DFT results

## alpha-LiAlO2, element: Li
harmonic phonons in HSE06 (as a correction to r2SCAN's) results
lowest optical phonon at Γ (negative if imaginary) by HSE06: 247 cm⁻¹
highest phonon at Γ without the LO shift by HSE06: 736 cm⁻¹
lowest phonon among the waves that double the cell (negative if imaginary) by HSE06: 106 cm⁻¹
most imaginary phonon (negative, or 0 if there is none) by HSE06: 0 cm⁻¹
top of the phonon spectrum by HSE06: 859 cm⁻¹
mean phonon frequency by HSE06: 457 cm⁻¹